Task: estimate the r2SCAN shifted to the HSE06 gap result for Br1 La1 O4 S1 (space group C2/m).
Answer: n_∞ 1.76, optical permittivity ε_opt 3.10, refractive index at a wavelength of 589 nm 1.79, long-wavelength birefringence 0.124, birefringence value (Δn) at λ = 589 nm 0.136 and ν_d 45

Task: estimate the r2SCAN shifted to the HSE06 gap + SOC result for Bi3AlSe6 (space group Cmc21).
Answer: n_∞ 3.96, optical permittivity ε_opt 15.7, refractive index at a wavelength of 589 nm 4.46, long-wavelength birefringence 0.201, birefringence value (Δn) at λ = 589 nm 0.345 and lowest photon energy with direct absorption coefficient α_dir ≥ 1 μm⁻¹ 1.26 eV

Q: What does r2SCAN shifted to the HSE06 gap give for KSr2BiF8 (space group I4/mmm)?
A: The n_∞ is 1.56, the optical permittivity ε_opt is 2.43, the refractive index at a wavelength of 589 nm is 1.57, the long-wavelength birefringence is 0.006, the birefringence value (Δn) at λ = 589 nm is 0.006 and the ν_d is 57.

Q: What does r2SCAN+U shifted to the HSE06 gap give for F6 Ni2 Pd1 (space group P-31m)?
A: The n_∞ is 1.65, the optical permittivity ε_opt is 2.71, the refractive index at a wavelength of 589 nm is 1.67, the long-wavelength birefringence is 0.012, the birefringence value (Δn) at λ = 589 nm is 0.011 and the ν_d is 33.

Task: estimate the r2SCAN+rVV10 shifted to the HSE06 gap result for Ag2 Br8 Th1 (space group C2/m).
Answer: n_∞ 2.00, optical permittivity ε_opt 3.98, refractive index at a wavelength of 589 nm 2.11, long-wavelength birefringence 0.347, birefringence value (Δn) at λ = 589 nm 0.498 and lowest photon energy with direct absorption coefficient α_dir ≥ 1 μm⁻¹ 2.72 eV

Q: What does r2SCAN+rVV10 shifted to the HSE06 gap give for C13H8BrClFNO (space group P-1)?
A: The n_∞ is 1.93, the optical permittivity ε_opt is 3.73, the refractive index at a wavelength of 589 nm is 2.08, the long-wavelength birefringence is 0.700, the birefringence value (Δn) at λ = 589 nm is 0.949 and the lowest photon energy with direct absorption coefficient α_dir ≥ 1 μm⁻¹ is 3.04 eV.

Q: What does r2SCAN shifted to the HSE06 gap + SOC give for C12H14Br2I4N2Pb (space group P21/c)?
A: The n_∞ is 2.04, the optical permittivity ε_opt is 4.17, the refractive index at a wavelength of 589 nm is 2.24, the long-wavelength birefringence is 0.212, the birefringence value (Δn) at λ = 589 nm is 0.182 and the lowest photon energy with direct absorption coefficient α_dir ≥ 1 μm⁻¹ is 2.11 eV.

Task: estimate the r2SCAN+rVV10 shifted to the HSE06 gap result for C8H6N2S6 (space group P21/c).
Answer: n_∞ 2.57, optical permittivity ε_opt 6.62, long-wavelength birefringence 1.422, birefringence value (Δn) at λ = 589 nm 0.564 and lowest photon energy with direct absorption coefficient α_dir ≥ 1 μm⁻¹ 1.31 eV

Q: What does r2SCAN+rVV10 shifted to the HSE06 gap give for C14H12N2O2 (space group Pc)?
A: The n_∞ is 1.90, the optical permittivity ε_opt is 3.61, the refractive index at a wavelength of 589 nm is 2.04, the long-wavelength birefringence is 0.311, the birefringence value (Δn) at λ = 589 nm is 0.412 and the ν_d is 6.6.

Task: estimate the r2SCAN+rVV10 shifted to the HSE06 gap result for C14H8N2 (space group C2/c).
Answer: n_∞ 1.90, optical permittivity ε_opt 3.60, refractive index at a wavelength of 589 nm 1.98, long-wavelength birefringence 0.483, birefringence value (Δn) at λ = 589 nm 0.552 and ν_d 15

Task: estimate the r2SCAN+rVV10 shifted to the HSE06 gap result for I1 O2 Ta1 (space group Cmcm).
Answer: n_∞ 2.46, optical permittivity ε_opt 6.03, refractive index at a wavelength of 589 nm 2.93, long-wavelength birefringence 0.010, birefringence value (Δn) at λ = 589 nm 0.294 and lowest photon energy with direct absorption coefficient α_dir ≥ 1 μm⁻¹ 2.02 eV

Q: What does r2SCAN+U+rVV10 shifted to the HSE06 gap give for Cl6 Hf1 Mn1 (space group R-3)?
A: The n_∞ is 1.94, the optical permittivity ε_opt is 3.78, the refractive index at a wavelength of 589 nm is 2.00, the long-wavelength birefringence is 0.013, the birefringence value (Δn) at λ = 589 nm is 0.017 and the ν_d is 26.

Task: estimate the r2SCAN shifted to the HSE06 gap + SOC result for NaTlGa2Te4 (space group I422).
Answer: n_∞ 3.21, optical permittivity ε_opt 10.3, refractive index at a wavelength of 589 nm 4.11, long-wavelength birefringence 0.213, birefringence value (Δn) at λ = 589 nm 0.350 and lowest photon energy with direct absorption coefficient α_dir ≥ 1 μm⁻¹ 1.55 eV

Q: What does r2SCAN+rVV10 shifted to the HSE06 gap give for S2 Sn1 (space group P63/mmc)?
A: The n_∞ is 2.44, the optical permittivity ε_opt is 5.97, the refractive index at a wavelength of 589 nm is 2.58, the long-wavelength birefringence is 0.212, the birefringence value (Δn) at λ = 589 nm is 0.263 and the lowest photon energy with direct absorption coefficient α_dir ≥ 1 μm⁻¹ is 2.93 eV.
In the lab, S2 Sn1 (CdI2 type, P-3m1) shows a size of the birefringence of 0.69 (single crystal, at 690 nm). In the lab, S2 Sn1 (P-3m1) shows a refractive index of 2.85 (in the basal plane) and an electronic permittivity of 5.7 (along c, infrared reflectivity).

Task: estimate the r2SCAN+rVV10 shifted to the HSE06 gap result for Zr(SO4)2·4H2O (space group Fddd).
Answer: n_∞ 1.66, optical permittivity ε_opt 2.76, refractive index at a wavelength of 589 nm 1.68, long-wavelength birefringence 0.046, birefringence value (Δn) at λ = 589 nm 0.049 and ν_d 62
Experiment gives it a refractive index of 1.646 (zircosulfate, orthorhombic, at 589 nm).

Task: estimate the r2SCAN shifted to the HSE06 gap result for Cu2ZnSiSe3S (space group Cm).
Answer: n_∞ 2.67, optical permittivity ε_opt 7.15, refractive index at a wavelength of 589 nm 2.95, long-wavelength birefringence 0.109, birefringence value (Δn) at λ = 589 nm 0.217 and lowest photon energy with direct absorption coefficient α_dir ≥ 1 μm⁻¹ 1.86 eV

Q: What does r2SCAN+rVV10 shifted to the HSE06 gap give for BiCuP2Se6 (space group R-3)?
A: The n_∞ is 3.04, the optical permittivity ε_opt is 9.26, the refractive index at a wavelength of 589 nm is 3.56, the long-wavelength birefringence is 0.479, the birefringence value (Δn) at λ = 589 nm is 0.697 and the lowest photon energy with direct absorption coefficient α_dir ≥ 1 μm⁻¹ is 2.23 eV.

Q: What does r2SCAN+rVV10 shifted to the HSE06 gap give for C7H2NBr2Cl (space group P21/m)?
A: The n_∞ is 1.90, the optical permittivity ε_opt is 3.62, the refractive index at a wavelength of 589 nm is 1.97, the long-wavelength birefringence is 0.570, the birefringence value (Δn) at λ = 589 nm is 0.652 and the ν_d is 18.

Task: estimate the r2SCAN+rVV10 shifted to the HSE06 gap result for UO2Cl (space group Cmcm).
Answer: n_∞ 2.03, optical permittivity ε_opt 4.14, refractive index at a wavelength of 589 nm 2.09, long-wavelength birefringence 0.154, birefringence value (Δn) at λ = 589 nm 0.177 and ν_d 24

Task: estimate the r2SCAN shifted to the HSE06 gap result for Hf1 O4 Ti1 (space group P2/c).
Answer: n_∞ 2.22, optical permittivity ε_opt 4.95, refractive index at a wavelength of 589 nm 2.28, long-wavelength birefringence 0.121, birefringence value (Δn) at λ = 589 nm 0.135 and ν_d 33
Measurements on Hf1 O4 Ti1 (orthorhombic, Pbcn) find a refractive index of 2.2 (film, at 550 nm, annealed, XPS Hf:Ti 0.38:0.62).

Task: estimate the r2SCAN+rVV10 shifted to the HSE06 gap result for C14H16B2FeO4 (space group C2/m).
Answer: n_∞ 1.72, optical permittivity ε_opt 2.94, refractive index at a wavelength of 589 nm 1.74, long-wavelength birefringence 0.086, birefringence value (Δn) at λ = 589 nm 0.103 and ν_d 42

Q: What does r2SCAN shifted to the HSE06 gap give for Al1 Ba1 F5 (space group P21/c)?
A: The n_∞ is 1.47, the optical permittivity ε_opt is 2.16, the refractive index at a wavelength of 589 nm is 1.48, the long-wavelength birefringence is 0.009, the birefringence value (Δn) at λ = 589 nm is 0.009 and the ν_d is 110.

Task: estimate the r2SCAN+rVV10 shifted to the HSE06 gap result for Br10 Rh1 Y6 (space group P-1).
Answer: n_∞ 2.71, optical permittivity ε_opt 7.33, refractive index at a wavelength of 589 nm 2.06, long-wavelength birefringence 0.263, birefringence value (Δn) at λ = 589 nm 0.492 and lowest photon energy with direct absorption coefficient α_dir ≥ 1 μm⁻¹ 0.58 eV

Q: What does r2SCAN+rVV10 shifted to the HSE06 gap give for C8H8Br2N4O2Re (space group C2/c)?
A: The n_∞ is 1.90, the optical permittivity ε_opt is 3.61, the refractive index at a wavelength of 589 nm is 1.90, the long-wavelength birefringence is 0.048, the birefringence value (Δn) at λ = 589 nm is 0.169 and the lowest photon energy with direct absorption coefficient α_dir ≥ 1 μm⁻¹ is 1.34 eV.